Simulation summary

r2SCAN run on Al₃PdCa₃Si₂ (P6̄2m) finished: Ca-site Vzz = -0.46 ×10²¹ V/m², Ca quadrupolar asymmetry parameter ηQ = 0.46, Ca quadrupolar coupling magnitude = 0.449 MHz, highest Ca NQR frequency = 0.094 MHz, Pd-site Vzz = 0.57 ×10²¹ V/m², Pd quadrupolar asymmetry parameter ηQ = 0.00
r2SCAN run on LaNb2Os2 (I4/mmm) finished: La-site Vzz = 9.03 ×10²¹ V/m², La quadrupolar asymmetry parameter ηQ = 0.00, La quadrupolar coupling magnitude = 45.0 MHz, highest La NQR frequency = 9.63 MHz, Nb-site Vzz = 10.5 ×10²¹ V/m², Nb quadrupolar asymmetry parameter ηQ = 0.00
r2SCAN run on LuCa₂SbO₆ (R3̄) finished: O-site Vzz = 7.00 ×10²¹ V/m², O quadrupolar asymmetry parameter ηQ = 0.26, O quadrupolar coupling magnitude = 4.34 MHz, highest O NQR frequency = 1.28 MHz
r²SCAN+U run on Mo₃KFr₂F₁₂ (R3̄m) finished: Fr-site Vzz = -6.80 ×10²¹ V/m², Fr quadrupolar asymmetry parameter ηQ = 0.00, K-site Vzz = 2.80 ×10²¹ V/m², K quadrupolar asymmetry parameter ηQ = 0.00, K quadrupolar coupling magnitude = 4.08 MHz, highest K NQR frequency = 2.04 MHz